Computed values

DFT-r2SCAN predicts that CaNiZn4 (Pmma) has an atomic volume of 16.7 Å³/atom.
DFT-r2SCAN predicts that tetragonal MgZn₂BeO₄ (I4̄2m) has a bulk-to-shear modulus ratio of 2.57, a P-wave velocity VP of 7.24 km s⁻¹, a transverse sound velocity of 3.67 km s⁻¹, a mean sound speed of 4.11 km s⁻¹, a Debye temperature of 562 K and an amorphous limit of the lattice thermal conductivity of 1.7 W m-1 K-1.